CuNi4GaSe8 in F-43m was studied in DFT (PBEsol), where its unit cell volume equals 1026 Å³ and its number of atoms in the cell equals 56.

Within r2SCAN+U, K3CrF6 in R-3 is found to have a unit cell volume (hexagonal axes, Z = 3) of 489.0 Å³.

AgSn5 in Cmmm was studied in r2SCAN meta-GGA, where its unit cell volume (Z = 2) equals 307.4 Å³ and its volume per atom equals 25.62 Å³.

MgSn2VO6 in R-3 was studied in r2SCAN+U, where its unit cell volume (hexagonal axes) equals 691.8 Å³ and its number of atoms in the cell equals 60.

Within DFT-LDA, Ca2CdWO6 in R3 is found to have a unit cell volume (hexagonal axes, 30 atoms) of 375.6 Å³ and a volume per atom of 12.52 Å³.

Within DFT (PBE), B1 indium nitride is found to have a unit cell volume of 104.3 Å³, a number of atoms in the cell of 8 and a volume per atom of 13.04 Å³.

AlVO3 in R-3 was studied in HSE06 hybrid DFT, where its unit cell volume (hexagonal axes) equals 278.1 Å³, its number of formula units Z equals 6 and its volume per atom equals 9.270 Å³.

Within DFT (PBEsol), α-tungsten trioxide in P4/nmm is found to have a unit cell volume (8 atoms) of 110.7 Å³ and a volume per atom of 13.84 Å³.

Within r2SCAN meta-GGA, KIn4(PF6)4Br in I4 is found to have a unit cell volume of 1108 Å³ and a number of formula units Z of 2.

sodium perchlorate (NaClO4) in Cmcm was studied in DFT (PBE), where its unit cell volume (Z = 4) equals 369.4 Å³.

Within vdW-DF-cx, ScSb3Se2Te4 in R3m is found to have a unit cell volume (hexagonal axes) of 884.3 Å³ and a number of formula units Z of 3.

Within DFT (PBEsol), K2Li2Mg3H10 in I4/mmm is found to have a unit cell volume of 381.1 Å³ and a number of atoms in the cell of 34.

GaAl3O6 in Pm was studied in SevenNet-l3i5 (machine-learned potential), where its unit cell volume equals 141.9 Å³ and its number of formula units Z equals 1.

Within WC, zinc telluride (ZnTe) in F-43m is found to have a unit cell volume (Z = 4) of 221.7 Å³.

In3GaN4 in Cc was studied in r2SCAN meta-GGA, where its unit cell volume equals 463.8 Å³ and its number of formula units Z equals 4.

Within DFT (PBEsol), moissanite-6H (silicon carbide) is found to have a unit cell volume of 124.0 Å³ and a number of formula units Z of 6.

Within MACE-MPA-0 (machine-learned potential), HgCdSeTe in R3m is found to have a unit cell volume (hexagonal axes, 12 atoms) of 322.9 Å³ and a volume per atom of 26.91 Å³.

Within r2SCAN meta-GGA, CSi5 in P-3m1 is found to have a unit cell volume of 214.4 Å³, a number of atoms in the cell of 12 and a volume per atom of 17.86 Å³.

Within r2SCANh, Hg3BeTe4 in P-43m is found to have a unit cell volume of 252.1 Å³ and a number of atoms in the cell of 8.

RbCeCr2O8 in C2/m was studied in r2SCAN+U, where its unit cell volume (24 atoms) equals 455.5 Å³.

Within PET-OMAD-S (machine-learned potential), zirconium nitride (ZrN) in I4/mmm is found to have a unit cell volume (4 atoms) of 47.11 Å³.

Rb2CrHf2O6 in C2/m was studied in r2SCAN meta-GGA, where its unit cell volume (Z = 2) equals 349.6 Å³.

Within r2SCAN+rVV10, SrMo2O4(AsO4)2 in P21/c is found to have a unit cell volume of 466.5 Å³ and a number of formula units Z of 2.

SiSn in P-3m1 was studied in MACE-MPA-0 (machine-learned potential), where its unit cell volume equals 328.9 Å³, its number of formula units Z equals 6 and its volume per atom equals 27.41 Å³.

Ba(SCN)2 in Pmn21 was studied in r2SCAN meta-GGA, where its unit cell volume equals 321.6 Å³ and its number of atoms in the cell equals 14.

LaAu3Te3 in R-3 was studied in r2SCAN+rVV10, where its unit cell volume (hexagonal axes) equals 1207 Å³ and its number of formula units Z equals 6.

vanadium pentoxide (V2O5) in I4/mmm was studied in r2SCAN+rVV10, where its unit cell volume (Z = 16) equals 1294 Å³.

Within DFT (PBEsol), Mg2Sn3O8 in C2/m is found to have a unit cell volume (26 atoms) of 325.2 Å³.

Within r2SCAN meta-GGA, Sc2Co2Sn in P4/mbm is found to have a unit cell volume (10 atoms) of 172.3 Å³.

Within r2SCAN meta-GGA, RuRh2AgZn4 in I4/mmm is found to have a unit cell volume (16 atoms) of 219.4 Å³ and a volume per atom of 13.71 Å³.

Within DFT (PBE), magnesium orthotellurate (Mg3TeO6) in R-3 is found to have a unit cell volume (hexagonal axes, Z = 6) of 686.4 Å³.

Within HSE06+D3, diopside (CaMgSi2O6) in C2/c is found to have a unit cell volume (Z = 4) of 428.8 Å³.